{"compound": "ZrTiSn2S8", "space_group": "P2/m", "method": "vdW-DF-cx", "unit cell volume [Å³]": 261.6, "number of formula units Z": 1}
{"compound": "B2 TiRu", "space_group": "Pm-3m", "method": "DFT (r2SCAN)", "unit cell volume [Å³]": 28.84, "number of atoms in the cell": 2, "volume per atom [Å³]": 14.42}
{"compound": "ZrTi2W", "space_group": "P4/mmm", "method": "DFT (r2SCAN)", "unit cell volume [Å³]": 72.40, "number of formula units Z": 1}
{"compound": "In3AlP4", "space_group": "R3m", "method": "DFT (PBEsol)", "unit cell volume (hexagonal axes) [Å³]": 578.0, "number of atoms in the cell": 24}
{"compound": "MgTiNi2Sb2", "space_group": "R3m", "method": "DFT (PBE)", "unit cell volume (hexagonal axes, Z = 3) [Å³]": 325.8}
{"compound": "ordered Sn0.5Ge0.5Se", "space_group": "Pmn2_1", "method": "DFT (LDA)", "unit cell volume (8 atoms) [Å³]": 185.8, "volume per atom [Å³]": 23.22}
{"compound": "AlN", "space_group": "P6_3/mmc", "method": "MEAM (force field)", "unit cell volume (Z = 2) [Å³]": 35.83, "volume per atom [Å³]": 8.958}
{"compound": "Zr3Co2RuGa3", "space_group": "P-62m", "method": "DFT (r2SCAN)", "unit cell volume [Å³]": 143.5, "number of atoms in the cell": 9}
{"compound": "Ni2Ga2Pb", "space_group": "P-3m1", "method": "SCAN+rVV10", "unit cell volume (5 atoms) [Å³]": 78.34}
{"compound": "YPtAs", "space_group": "P6_3mc", "method": "mBEEF", "unit cell volume [Å³]": 120.3, "number of formula units Z": 2, "volume per atom [Å³]": 20.05}
{"compound": "LaAg5", "space_group": "F-43m", "method": "DFT (r2SCAN)", "unit cell volume (24 atoms) [Å³]": 491.2}
{"compound": "CrMoCN", "space_group": "P3m1", "method": "DFT (r2SCAN)", "unit cell volume [Å³]": 73.46, "number of atoms in the cell": 8}
{"compound": "AuAlS2", "space_group": "C2/m", "method": "DFT (PBE)", "unit cell volume (8 atoms) [Å³]": 144.3}
{"compound": "SbSe3", "space_group": "P2_1/m", "method": "r²SCAN+rVV10", "unit cell volume [Å³]": 440.6, "number of formula units Z": 4}
{"compound": "Ge4SO7", "space_group": "R3", "method": "PET-OMat-S (machine-learned potential)", "unit cell volume (hexagonal axes, Z = 3) [Å³]": 377.1, "volume per atom [Å³]": 10.48}
{"compound": "SmCoGa5", "space_group": "P4/mmm", "method": "DFT (r2SCAN)", "unit cell volume [Å³]": 121.6, "number of formula units Z": 1, "volume per atom [Å³]": 17.37}
{"compound": "AlPO4", "space_group": "P21", "method": "DFT (r2SCAN)", "unit cell volume (12 atoms) [Å³]": 183.8, "volume per atom [Å³]": 15.32}
{"compound": "TaPt2S6", "space_group": "C2/m", "method": "optB88-vdW", "unit cell volume (18 atoms) [Å³]": 353.4}
{"compound": "Y3ThZn4", "space_group": "Im-3m", "method": "DFT (r2SCAN)", "unit cell volume (Z = 2) [Å³]": 369.0}
{"compound": "Pa4VSeS4", "space_group": "R3m", "method": "DFT (r2SCAN)", "unit cell volume (hexagonal axes) [Å³]": 620.4, "number of atoms in the cell": 30, "volume per atom [Å³]": 20.68}
{"compound": "La2OSeF2", "space_group": "R-3m", "method": "r²SCAN+rVV10", "unit cell volume (hexagonal axes, 36 atoms) [Å³]": 658.8}
{"compound": "Cs2SeF2BrCl3", "space_group": "Fmm2", "method": "r²SCAN+D3(BJ)-ATM", "unit cell volume (36 atoms) [Å³]": 1051}
{"compound": "MnCo4Te6", "space_group": "R-3", "method": "hybrid DFT (HSE06)", "remark": "not the ground state; doubtful", "unit cell volume (hexagonal axes) [Å³]": 699.0, "number of atoms in the cell": 33}
{"compound": "Hf3Co", "space_group": "Cmcm", "method": "PET-OMat-S (machine-learned potential)", "unit cell volume (16 atoms) [Å³]": 306.9}